First-principles data

Task: estimate the r2SCAN result for tetragonal BiLa3O4 (P4/mmm, No. 123).
Answer: bulk modulus B 45 GPa

Q: What does r2SCAN give for tetragonal AlZn2Fe (I4/mmm, No. 139)?
A: The bulk modulus B is 120 GPa.

Q: What does SevenNet-l3i5 (machine-learned potential) give for orthorhombic Ni8VTi (Pmmm, No. 47)?
A: The bulk modulus B is 190 GPa.

Task: estimate the r2SCAN result for B2 MnRh.
Answer: bulk modulus B 182 GPa

Task: estimate the r2SCAN result for tetragonal CsPO2N2H4 (P4_32_12, No. 96).
Answer: bulk modulus B 22 GPa

Q: What does PET-OMAD-S (machine-learned potential) give for tetragonal TiHgCu2Te4 (I-42m, No. 121)?
A: The bulk modulus B is 53 GPa.

Q: What does r2SCAN give for monoclinic ordered CoAs0.25P0.75 (Pm, No. 6)?
A: The bulk modulus B is 187 GPa.

Task: estimate the r2SCAN result for rhombohedral Lu2TeH4 (R-3m, No. 166).
Answer: bulk modulus B 84 GPa

Task: estimate the r2SCAN result for monoclinic Hg4SiS6 (Cc, No. 9).
Answer: bulk modulus B 40 GPa

Q: What does r2SCAN give for B-type Sc2O3 (C2/m)?
A: The bulk modulus B is 190 GPa.
Measurements on Sc2O3 (Ia-3) find a bulk modulus of 154 GPa.

Task: estimate the r2SCAN result for orthorhombic Zn3CuSc2 (Pmm2, No. 25).
Answer: bulk modulus B 90 GPa

Task: estimate the r2SCAN result for tetragonal CuIr3Y2Si4 (P-4m2, No. 115).
Answer: bulk modulus B 172 GPa